Computed values

Compound & Symmetry & Theory & Result \\
\hline
KBa5Po(BO3)3 & Iba2 & HSE06 hybrid DFT & unit cell volume 2886 Å³; number of formula units Z 8 \\
Cs4 Se1 Sn1 Te3 & Pnma & r2SCAN meta-GGA & unit cell volume (Z = 4) 1850 Å³; volume per atom 51.38 Å³ \\
Tm2SnTe & I41/amd & r2SCAN meta-GGA & cell volume 458.9 Å³; number of formula units Z 4 \\
MoPd2 & Immm & TM & unit cell volume (Z = 2) 88.21 Å³ \\